Simulation summary

Formula; Space group; Case; Theory; Remark; top zone-centre optical mode [cm⁻¹]
K3 Na1 Se4 Zr1; No. 215; on the lattice of NaAg3ZrSe4; r2SCAN meta-GGA; without LO-TO splitting; 351
AgCd2AlTe4; I-42m; +3% biaxial strain in the (001) plane, other dimensions held; r2SCAN meta-GGA; without LO-TO splitting; 279
Ta2VC; P63/mmc; -; HSE06 hybrid DFT; without LO-TO splitting; 684
Cs2 Ge1 Hg1 Se4; No. 82; -; HSE06 hybrid DFT; without LO-TO splitting; 268
B1 Hf1 Na1 O4; No. 82; on the lattice of NaBTiO4; DFT (PBEsol); without LO-TO splitting; 939
C4Cl3CoO4Ge; R3; at 2 GPa; HSE06+D3(BJ); without LO-TO splitting; 2244
HfO(SO₄) (hafnium oxysulfate); No. 62; -; r2SCAN meta-GGA; "has imaginary modes; without LO-TO splitting"; 1273
Ca2 In2 S5; No. 164; -1.6% biaxial strain in the (0001) plane; r2SCAN+D3(BJ); without LO-TO splitting; 430
ordered Zn₀.₅Hg₀.₅S; No. 156; on the lattice of ZnHgSe2; Stillinger-Weber (force field); without LO-TO splitting; 391
Ni2 Si2 V1; No. 139; -; HSE06 hybrid DFT; without LO-TO splitting; 589
La1 Pd2 Si1; No. 166; on the lattice of LaPd2Ga; HSE06 hybrid DFT; without LO-TO splitting; 235
Hg5Sn3; P4/mmm; -; PET-OMat-S (machine-learned potential); without LO-TO splitting; 86
S2 V3; No. 139; -; rVV10; without LO-TO splitting; 391
Hf2 Mn1 Se6 Tl2; No. 12; -; r2SCAN+rVV10; without LO-TO splitting; 205
O7 P2 W1; No. 205; -; r2SCAN+U; "has imaginary modes; without LO-TO splitting"; 1307
Br2 Cl2 Cu1 Rb2; No. 64; -; r2SCAN+rVV10; without LO-TO splitting; 307
S2 Se2 Sn1 Ti1; No. 156; -; rVV10; without LO-TO splitting; 323
Ca1 F6 Ge1; No. 148; -; DFT (PBEsol); without LO-TO splitting; 632
Cl1 F6 Na1; No. 148; -; vdW-DF3-opt1; without LO-TO splitting; 570
Cd2 Ru1 Sc2; No. 139; -; DFT (PBEsol); without LO-TO splitting; 290
Ca2 Cu1 O8 P2; No. 2; -; r2SCAN meta-GGA; without LO-TO splitting; 1083
Ag2 Se2 Sr1; No. 164; -; HSE06 hybrid DFT; without LO-TO splitting; 160
Ag3 Ge5 P6; No. 217; -; r2SCAN meta-GGA; without LO-TO splitting; 387
monoclinic zirconium molybdate; No. 15; -; r2SCAN meta-GGA; without LO-TO splitting; 1026
ordered Zr₀.₅Ti₀.₅PtSi; No. 115; -3% biaxial strain in the (001) plane; r2SCAN meta-GGA; without LO-TO splitting; 351
ordered In₀.₇₅Al₀.₂₅P₀.₇₅As₀.₂₅; No. 8; on the lattice of In3AlP3Sb; r2SCAN meta-GGA; without LO-TO splitting; 380
Cd1 Mg1 S3 Zn1; No. 160; -; HSE06 hybrid DFT; without LO-TO splitting; 362
Cd2Hg2ZnSe5; Cm; on the lattice of Cd2Hg2ZnS5; r2SCAN meta-GGA; without LO-TO splitting; 261
CSe₂ (carbon diselenide); No. 136; at 2 GPa; rVV10; without LO-TO splitting; 1230
Au3Cu; Pm-3m; -; EAM (force field); without LO-TO splitting; 170
OsO2F4; P61; +1.5% biaxial strain in the (0001) plane; PET-OMAD-S+D3(BJ) (machine-learned potential); without LO-TO splitting; 1006
Sn(BF₄)₂ (tin(II) tetrafluoroborate); No. 12; -; r2SCAN+rVV10; "has imaginary modes; without LO-TO splitting"; 1076